At the DFT-r2SCAN level, Y$_2$Ru$_2$Ga [Immm, orthorhombic] shows a cell volume of 199.8 Å³ and a number of formula units Z of 2.

According to DFT-r2SCAN, Sc$_2$AsS [R$\bar{3}$m, rhombohedral] has a unit-cell volume (hexagonal axes) of 229.6 Å³ and a number of atoms in the cell of 12.

According to PET-OMAD-S (machine-learned potential), Cu$_2$InAlO$_4$ [P2/m, monoclinic] has a unit cell volume (8 atoms) of 93.77 Å³.

According to PET-MAD-S 1.6 (machine-learned potential), CSi3 [R3m] has a cell volume V (hexagonal axes) of 350.7 Å³ and a number of atoms in the cell of 24.

At the DFT-r2SCAN level, MnCo$_2$Tl$_3$ [P4/mmm, tetragonal] (remark: doubtful) shows a conventional cell volume (Z = 1) of 109.1 Å³.

At the DFT-HSE06 level, Co$_3$MnF$_{12}$ [P$\bar{1}$, triclinic] shows a unit-cell volume (16 atoms) of 205.8 Å³.

At the DFT-r2SCAN level, ordered TiSi$_{0.5}$Ge$_{0.5}$ [Pmmm, orthorhombic] shows a volume of the conventional unit cell (4 atoms) of 61.08 Å³.

According to HSE12, Zr$_4$GaSi [I422, tetragonal] has a conventional cell volume (12 atoms) of 237.9 Å³.

According to DFT-PBE, LiIrZn$_2$ [Fm$\bar{3}$m, cubic] has a unit-cell volume of 220.3 Å³ and a number of atoms in the cell of 16.

According to DFT-r2SCAN, CuAgZnSnS$_4$ [I$\bar{4}$, tetragonal] has a unit-cell volume (16 atoms) of 341.1 Å³.

According to SevenNet-0 (machine-learned potential), VCoTe4 [Cmmm] has a unit cell volume of 303.3 Å³ and a number of atoms in the cell of 12.

At the r²SCAN+rVV10 level, Cu$_4$Sn$_2$I [R$\bar{3}$m, rhombohedral] shows a unit cell volume (hexagonal axes) of 413.1 Å³ and a number of atoms in the cell of 21.

At the DFT (LDA) level, NiCu [P$\bar{6}$m2, hexagonal] shows a cell volume V (2 atoms) of 20.88 Å³.

At the DFT-r2SCAN level, Ba$_6$V$_2$W$_2$O$_{17}$ [R$\bar{3}$m, rhombohedral] shows a unit-cell volume (hexagonal axes, 81 atoms) of 1217 Å³.

At the AM05 level, Li2Cd2BrCl5 [P1] shows a cell volume (10 atoms) of 220.2 Å³.

At the DFT-r2SCAN level, silicon diselenide [C2/c, monoclinic] shows a cell volume (48 atoms) of 1254 Å³ and a volume per atom of 26.12 Å³.

According to MS-B86bl, Ca$_2$SiSe$_5$ [Cm, monoclinic] has a cell volume of 445.5 Å³ and a number of formula units Z of 2.

At the r²SCAN+D3(BJ) level, C$_4$H$_6$N$_4$O$_3$S$_2$ [P$\bar{1}$, triclinic] shows a cell volume (Z = 2) of 397.6 Å³ and a volume per atom of 10.46 Å³.

At the PET-MAD-S 1.6 (machine-learned potential) level, K$_2$CaH$_3$F [Immm, orthorhombic] shows a cell volume (14 atoms) of 273.2 Å³.

At the SevenNet-l3i5 (machine-learned potential) level, Ti$_6$Al$_2$O [P$\bar{3}$m1, trigonal] shows a cell volume (Z = 1) of 136.9 Å³.

According to DFT-HSE06, Zn$_8$PtSc$_{15}$O$_{32}$ [C2/m, monoclinic] has a unit cell volume (112 atoms) of 1331 Å³ and a volume per atom of 11.88 Å³.

At the optB86b-vdW level, Sc$_3$O$_4$Br [P4/mmm, tetragonal] shows a volume of the unit cell of 114.5 Å³ and a number of atoms in the cell of 8.

According to DFT-r2SCAN, NaLi2RuH5 [Immm] has a cell volume (Z = 2) of 162.9 Å³ and a volume per atom of 9.050 Å³.

According to SevenNet-0 (machine-learned potential), Gd$_2$Ru$_3$Pt [R$\bar{3}$m, rhombohedral] has a unit cell volume (hexagonal axes) of 332.2 Å³, a number of atoms in the cell of 18 and a volume per atom of 18.45 Å³.

At the DFT-HSE06 level, Ga$_3$AlAsBi$_3$ [Pmm2, orthorhombic] shows a unit cell volume (8 atoms) of 236.3 Å³.

At the DFT-r2SCAN level, OsBe$_2$ [Fd$\bar{3}$m, cubic] shows a unit cell volume of 229.4 Å³ and a number of formula units Z of 8.

According to r²SCAN+rVV10, Cs2IrOCl5 [Cmcm] has a unit-cell volume of 985.0 Å³ and a number of formula units Z of 4.

According to optB86b-vdW, Pb$_2$BrF$_3$ [Pmn2$_1$, orthorhombic] has a unit cell volume of 236.3 Å³, a number of atoms in the cell of 12 and a volume per atom of 19.69 Å³.

At the DFT-HSE06 level, PbHg$_4$Se$_5$ [Imm2, orthorhombic] shows a conventional cell volume of 627.4 Å³ and a number of formula units Z of 2.

At the DFT-r2SCAN level, Ti$_3$ON [R3c, rhombohedral] shows a unit-cell volume (hexagonal axes, Z = 6) of 333.3 Å³.

At the SevenNet-0 (machine-learned potential) level, Pt$_8$In$_2$Te [P4/mmm, tetragonal] shows a unit cell volume of 193.7 Å³ and a number of formula units Z of 1.

According to MACE-MPA-0 (machine-learned potential), Mn2Te3 [P63/mcm] has a unit cell volume (10 atoms) of 247.6 Å³.